Within DFT (r2SCAN), orthorhombic NbSbO4 in No. 60 is found to have a cell volume V (Z = 4) of 334.8 Å³.